First-principles data

Within r2SCAN, O vacancy migration in monoclinic HfO2 (q=+2) (remark: not checked against measurements) is found to have an activation energy for one nearest-neighbor hop (2.53 Å) of 0.80 eV. Within RPA+ on r2SCAN's orbitals, interstitial Br (Br_i) diffusion in diamond-cubic C (q=-1) (remark: r2SCAN's barrier changed by +0.36 eV from the smaller supercell to the larger, so it may not be converged in the cell's size; r2SCAN's own value at that k-point differs by 0.74 eV from that with the cell's usual sampling, so the defect's levels disperse or its state differs; not checked against measurements) is found to have a ΔEm for three-dimensional migration of 5.47 eV.